YbCoGa5 (space group P4/mmm) was studied in r²SCAN, where its DOS at E_F equals 0.39 per eV per atom.
AgZnGaF6 (space group P-31c) was studied in r²SCAN, where its V_zz at the Ga nucleus equals 1.10 ×10²¹ V/m², its Ga quadrupolar asymmetry parameter η_Q equals 0.00, its absolute value of the nuclear quadrupole coupling constant of gallium equals 4.54 MHz, its frequency of the uppermost Ga NQR line equals 2.27 MHz, its V_zz at the F nucleus equals -7.88 ×10²¹ V/m² and its F quadrupolar asymmetry parameter η_Q equals 0.80.
Within r²SCAN, CmSiBO5 (space group P3_1) is found to have a m_h (∥ ab) of 11 m0 and a hole effective mass along the c axis of 6.7 m0.
BaCaZr2O6 (space group P4/mmm) was studied in r2SCAN shifted to the HSE06 gap, where its zero-frequency electronic refractive index equals 2.00, its high-frequency relative permittivity equals 4.01, its n(589 nm) equals 2.04, its birefringence Δn at long wavelengths equals 0.002, its optical anisotropy Δn (589 nm) equals 0.002 and its Abbe coefficient equals 36.
An iodine-site vacancy in K2TeI6 (space group P2_1/c) (4e site (0.16, 0.0, 0.25)) was studied in r2SCAN+rVV10 with HSE06 band edges, where its (1+/0) thermodynamic transition level above the valence band edge equals 0.96 eV, its donor ionization energy (1+/0) equals 1.21 eV, its acceptor ionization energy (0/1−) equals 1.51 eV and its (0/1−) thermodynamic transition level below the conduction band edge equals 0.66 eV.
Within r2SCAN+rVV10, a-(Al2O3)0.399(SiO2)0.35(MgO)0.252 (remark: a learned potential made the glass) is found to have a specific heat capacity in the harmonic approximation at 500 K of 1.01 J/g·K and a specific heat capacity in the harmonic approximation at 600 K of 1.07 J/g·K.
Within r²SCAN, Au4Zn8Ga (space group Pmm2) is found to have a N(E_F) with SOC of 0.27 per eV per atom.
RbCoAlCl6 (space group C2) was studied in HSE, where its computed smallest direct gap equals 4.43 eV.
La2PdInO6 (space group P2_1/c) was studied in r²SCAN, where its electron occupation of the 5s subshell per indium atom equals 0.5, its normalized first moment of the occupied In 5s projected density of states about the VBM equals -6.19 eV, its electron occupation of the 5p subshell per indium atom equals 0.7, its normalized first moment of the occupied In 5p projected density of states about the VBM equals -4.31 eV, its electron occupation of the 2p subshell per oxygen atom equals 4.8 and its normalized first moment of the occupied O 2p projected density of states about the VBM equals -3.14 eV.
Ag2Ga6Al (space group R3) was studied in r²SCAN, where its unscreened free-electron (Drude) plasma energy equals 7.14 eV, its minimum principal-axis bare plasma energy ħω_p,min equals 7.07 eV, its lowest volume plasmon energy E_p equals 13.01 eV, its plasmonic FOM (−Re ε/Im ε) at 633 nm equals 1.3, its opaque-surface solar absorptance α_sol equals 16 % and its light transmittance τ_v of a 10 nm layer equals 11 %.
In3GaSb4 (space group I-42m) was studied in r2SCAN+rVV10, where its theoretical density equals 5.67 g/cm3, its ΔE vs. competing phases equals 5 meV atom⁻¹ and its cohesive energy equals 2.97 eV per atom.
Within r2SCAN+rVV10 with HSE06 band edges, chlorine on the selenium site in Rb2Se2 (space group P-62m) (4h (1/3, 2/3, z) site with z = 0.2) is found to have a ZPL position for electron capture by a center of charge 0 of 0.83 eV, an E_rel (e⁻ capture at q = 0) of 0.56 eV, an avg. phonon energy (e⁻ capture at q = 0) of 17 meV, a lower bound on the Huang–Rhys factor S for electron capture in charge state 0 of 33.9 and a classical activation energy for non-radiative electron capture by a centre of charge 0 of 0.03 eV.
Zr5Fe4Cu (space group P4/mmm) was studied in r²SCAN, where its Zr–Fe nearest-neighbor distance equals 2.74 angstrom and its Zr–Cu nearest-neighbor distance equals 2.84 angstrom.
Positive charge carriers (holes) in Cs2PtC2 (space group P-3m1) was studied in HSE06+SOC, where its thermoelectric power at 300 K and a carrier density of 1e+18 cm⁻³ equals 676 μV/K, its thermoelectric power at 300 K and a carrier density of 1e+19 cm⁻³ equals 477 μV/K, its thermoelectric power at 300 K and a carrier density of 1e+20 cm⁻³ equals 278 μV/K and its thermoelectric power at 300 K and a carrier density of 1e+21 cm⁻³ equals 71 μV/K.
LaYAl2 (space group Amm2) was studied in r²SCAN, where its V_zz at the La nucleus equals 2.27 ×10²¹ V/m², its La quadrupolar asymmetry parameter η_Q equals 0.37, its absolute value of the nuclear quadrupole coupling constant of lanthanum equals 11.3 MHz, its frequency of the uppermost La NQR line equals 2.39 MHz, its V_zz at the Y nucleus equals 0.74 ×10²¹ V/m² and its Y quadrupolar asymmetry parameter η_Q equals 0.88.
Sr3Nb4O12 (space group Im-3m) was studied in r2SCAN, for the best-conducting or the mean polarisation, where its lowest plasmon resonance energy (max-conductivity or avg. polarization) equals 1.82 eV.